| Crystal | Symmetry | System | Method | Lowest optical phonon at the zone centre (negative if imaginary) [cm⁻¹] |
|---|---|---|---|---|
| CoAl7 | Fm-3m | on the lattice of CoPd7 | PET-OMat-S (machine-learned potential) | 72.75 |